DFT results

formula, symmetry, system, theory, remark, result
Ga₂SbSe₄, P4/nnc, -, r2SCAN+rVV10, -, crystallographic density Dx 5.21 g/cm³; energy above the lowest-energy combination of other phases -6 meV atom⁻¹; cohesive energy per atom 3.38 eV/atom
Ba2Ir4In13, Cmc21, -, r2SCAN, -, elastic constant C44 32.4 GPa; elastic constant C55 43.1 GPa; elastic constant C66 42.8 GPa
tetragonal CoSe, -, -, r2SCAN+rVV10, -, worst-axis ρ0λ 38.6 ×10⁻¹⁶ Ω m²
Sc₄AsS₄, I4/m, -, TM, -, mean atomic volume 19.9 A^3/atom
Sc2HfCu4Si4, Immm, -, r2SCAN, -, real part ε1 of the complex permittivity for 633 nm light 11; imaginary dielectric function ε2(633 nm) 18
K₂B₁₂H₁₂, Fm3̄, -, HSE06, -, calculated band gap Eg 6.82 eV
Li₂TlGaSe₄, Ama2, -, PET-OMAD-S (machine-learned potential), -, bulk elastic modulus 32 GPa
HfZrO₄, Pc, "vacant O site next to O-site F (Va(O)–F(O)), compositionally ordered alloy", r2SCAN, -, (3+/2+) thermodynamic transition level above the valence band edge 2.82 eV; (2+/1+) thermodynamic transition level above the valence band edge 2.92 eV; (1+/0) thermodynamic transition level above the valence band edge 4.08 eV; (0/3-) thermodynamic transition level above the valence band edge 4.29 eV
Zn₃Al₂Te₆, R3, -, r2SCAN, signs depend on the cell's orientation, frequency-doubling coefficient d33 49.4 pm/V; frequency-doubling coefficient d31 -16.8 pm/V; frequency-doubling coefficient d11 -4.02 pm/V; frequency-doubling coefficient d22 -0.19 pm/V
Ba₂BiScTi₂O₉, Cmmm, -, r2SCAN shifted to the HSE06 gap + SOC, -, direct optical absorption onset E_onset at 1 μm⁻¹ 3.32 eV; calculated onset energy in excess of the band gap Eg 0.51 eV; direct optical absorption onset E_onset at 10 μm⁻¹ 3.50 eV; direct absorption coefficient at 589 nm 0.00 per μm; ideal PCE at 0.5 μm absorber thickness (direct transitions only) 1.8 %
film of orthorhombic Sr₂Ge(100) on rhombohedral B(011̄2), -, -, r2SCAN+rVV10 with HSE06 band edges, -, valence-band edge of Sr₂Ge above that of B 0.08 eV; conduction-band edge of Sr₂Ge above that of B -1.19 eV
wurtzite AlN, P63mc, -2.4% biaxial strain in the (10-10) plane, r2SCAN, -, E(ε) − E(0) 16.89 meV atom⁻¹; mean in-plane stress σ∥ (positive = tensile) -10.77 GPa